Simulation summary

r2SCAN meta-GGA predicts that IrNb$_{6}$Si (P-4m2, no. 115) has a volume of the unit cell (Z = 2) of 269.1 Å³. r2SCAN meta-GGA predicts that Li4OBr2 (I4/mmm) has a unit cell volume of 210.4 Å³, a number of formula units Z of 2 and a volume per atom of 15.03 Å³. DFT (PBEsol) predicts that Hf$_{2}$MoN$_{4}$Ti (I4/mmm, no. 139) has a volume of the unit cell of 168.9 Å³ and a number of formula units Z of 2. DFT (PBEsol) gives AlB2-type B$_{2}$Mo a unit cell volume (3 atoms) of 25.92 Å³ and a volume per atom of 8.640 Å³. DFT (PBEsol) predicts that Ba2CaSnSe2S2 (P2/m) has a cell volume of 231.3 Å³, a number of formula units Z of 1 and a volume per atom of 28.92 Å³. PET-MAD (a learned potential that was trained on r²SCAN), at its own relaxed structure and not DFT's gives K$_{2}$O$_{5}$Si$_{2}$ (Cc, no. 9) a unit cell volume (108 atoms) of 1650 Å³ and a volume per atom of 15.28 Å³. r2SCAN meta-GGA predicts that AgCa$_{3}$Mg$_{2}$Pb$_{3}$ (P-6m2, no. 187) has a unit cell volume of 249.2 Å³ and a number of atoms in the cell of 9. DFT (PBEsol) gives Cu$_{4}$LuO$_{8}$Y (I-4, no. 82) a unit cell volume of 296.4 Å³ and a number of formula units Z of 2. rVV10 gives C$_{18}$H$_{10}$Cl$_{2}$O$_{2}$S$_{2}$ (P-1, no. 2) a unit cell volume of 372.3 Å³ and a number of atoms in the cell of 34. DFT (PBE) gives In$_{2}$La$_{2}$LiZn (P-6m2, no. 187) a unit-cell volume of 158.5 Å³, a number of formula units Z of 1 and a volume per atom of 26.41 Å³. WC predicts that AsTe$_{2}$Tl (R3m, no. 160) has a cell volume (hexagonal axes, Z = 3) of 354.0 Å³. DFT-LDA gives Tl (P63/mmc) a conventional cell volume (2 atoms) of 55.72 Å³. SevenNet-l3i5 (machine-learned potential) gives ordered MnCd$_{0.5}$Zn$_{0.5}$O$_{2}$ (P4/mmm, no. 123) (remark: not the ground state) a volume of the conventional unit cell of 94.54 Å³ and a number of atoms in the cell of 8. SevenNet-0 (machine-learned potential) gives Ta2O5 (I4/mmm) a cell volume (14 atoms) of 270.0 Å³. DFT (PBEsol) predicts that ordered Sn$_{0.5}$Si$_{0.5}$O$_{2}$ (Pmmm, no. 47) has a volume of the conventional unit cell of 121.8 Å³ and a number of atoms in the cell of 12. DFT (PBEsol) gives MgCo2Zn3Si2 (P3m1) a volume of the conventional unit cell of 107.2 Å³ and a number of formula units Z of 1. r2SCAN meta-GGA predicts that BiO$_{3}$Sr (R3, no. 146) has a unit cell volume (hexagonal axes, 30 atoms) of 473.4 Å³. r2SCAN meta-GGA gives ordered Ba$_{1.5}$Sr$_{0.5}$SnO$_{4}$ (Amm2, no. 38) a volume of the unit cell of 450.7 Å³ and a number of atoms in the cell of 28. HSEsol predicts that Cu$_{2}$GaNiPt$_{2}$ (P2/m, no. 10) has a unit cell volume (6 atoms) of 76.11 Å³. r2SCAN meta-GGA gives V5W2Cr (I4/mmm) a volume of the unit cell (16 atoms) of 217.7 Å³. HSE06 hybrid DFT predicts that NbRu$_{5}$Si$_{4}$ (P4/mmm, no. 123) has a unit cell volume of 128.2 Å³, a number of atoms in the cell of 10 and a volume per atom of 12.82 Å³. HSE06 hybrid DFT predicts that BiLa$_{4}$SbSe$_{2}$ (P2/m, no. 10) has a cell volume V of 254.3 Å³, a number of atoms in the cell of 8 and a volume per atom of 31.78 Å³. r2SCAN meta-GGA predicts that Ba$_{2}$NdO$_{12}$Ru$_{2}$SrTa$_{2}$ (P4$_{2}$/nnm, no. 134) has a unit cell volume (Z = 2) of 520.0 Å³. PET-OMat-S (machine-learned potential) gives Cu$_{7}$In$_{4}$Ni (P-3m1, no. 164) a unit-cell volume (Z = 1) of 179.6 Å³ and a volume per atom of 14.97 Å³. r2SCAN meta-GGA gives Ba2MoWO8 (I-4) a cell volume V of 403.3 Å³, a number of formula units Z of 2 and a volume per atom of 16.80 Å³. SevenNet-0 (machine-learned potential) gives NaBrF (I4/mmm) a unit cell volume (Z = 4) of 243.6 Å³. DFT (PBEsol) predicts that HfPd$_{5}$ (Cmmm, no. 65) has a volume of the conventional unit cell of 182.1 Å³, a number of atoms in the cell of 12 and a volume per atom of 15.17 Å³. PET-OMat-S (machine-learned potential) gives Ga$_{2}$Ni$_{2}$Pb (P-3m1, no. 164) a conventional cell volume of 83.54 Å³ and a number of formula units Z of 1. r2SCAN meta-GGA gives BrFFr$_{3}$H (C2/m, no. 12) a cell volume (24 atoms) of 922.0 Å³. r²SCAN+D3(BJ) gives PtRhYZn (F-43m, no. 216) a cell volume of 267.5 Å³, a number of atoms in the cell of 16 and a volume per atom of 16.72 Å³. DFT (PBEsol) predicts that InTlBi2 (I-42d) has a unit cell volume (Z = 4) of 625.6 Å³. DFT-LDA predicts that AgCl$_{12}$Ta$_{2}$ (P-1, no. 2) has a unit cell volume (Z = 1) of 336.2 Å³.